First-principles data

When GaSeF in R3m (P = 6 GPa) is calculated with HSE06+D3, the lowest optical phonon at the zone centre (negative if imaginary) is 122.5 cm⁻¹. When BaInIrO6 in P312 is calculated with r²SCAN, the mean spins with what they induce (Ir) is 1.83 μB. We ran r²SCAN on W5Mo6Al in Immm and found that its states at the Fermi level per eV per atom of its element (W 5d) is 0.28, its states at the Fermi level per eV per atom of its element (Mo 4d) is 0.88 and its states at the Fermi level per eV per atom of its element (Al 3p) is 0.23. When ordered Cs0.5Na1.5S in P-4m2 is calculated with GGA-PBEsol, the theoretical smallest direct gap is 2.112 eV. We ran HSE on Li2SrCu2N2 in I41/amd and found that its theoretical band gap is 0.92 eV. When La2Y3Co2 in C2/m is calculated with r²SCAN, the quadrupole coupling size (Co) is 88.6 MHz and the highest NQR line (Co) is 19.0 MHz. When Pb2MnO4 in P-421c is calculated with r2SCAN+U, the hole mass (in the ab plane) is 23 m_e and the hole mass (along c) is 2.7 m_e. When LuHBr in R-3m (same cell size and shape as LuHCl) is calculated with r2SCAN+D3(BJ), the density of states within about 0.2 eV of the Fermi level is 0.117 states/eV per atom. We ran HSE06+SOC on holes in Hf2ZrPt4Sb4 in I-42m and found that its highest power factor over relaxation time (with a coefficient of at least 100 microvolt per K, 300 K) is 11 ×10¹⁰ W/(m K² s). We ran r2SCAN+U on La2CoPdO6 in P21/c and found that its elastic constant (C44) is 74.5 GPa, its elastic constant (C55) is 61.4 GPa, its elastic constant (C66) is 63.6 GPa, its elastic constant (C15) is 6.8 GPa, its elastic constant (C25) is 2.7 GPa and its elastic constant (C35) is -7.0 GPa. We ran r²SCAN on LaScRh2Ga2 in P-3m1 and found that its resistivity times mean free path along worst axis is 23.8 ×10⁻¹⁶ Ω m². We ran r2SCAN+rVV10 on CsGdS2 in P63/mmc and found that its theoretical least direct gap is 2.54 eV. When Cs2AgHgBr5 in Cmc21 is calculated with r2SCAN+rVV10, the volume is 35.9 Å³/atom. We ran r²SCAN on A15 Cr3Pt (P = 1.5 GPa) and found that its lattice constant a is 4.629 Å, its density is 11.76 g/cm³, its mean distance to the nearest neighbour is 2.383 Å, its shortest distance from Cr to its first shell of neighbours is 2.314 Å, its longest distance from Cr to its first shell of neighbours is 2.834 Å and its change in volume is -0.530 %. As measured, Cr3Pt (A15, Pm-3n) at ambient pressure has a = 4.706 Å. We ran r²SCAN on zirconium trialuminide (ZrAl3) in P4/mmm and found that its density is 4.13 g/cm³, its energy above competing phases is 9 meV/atom, its cohesive energy is 4.63 eV/atom and its states at Fermi level is 0.27 per eV per atom. As measured, ZrAl3 (tetragonal, I4/mmm) has a density of 4.1 g/cm³. We ran r²SCAN on BaSrBiInS5 in Cmc21 and found that its static permittivity is 24.9.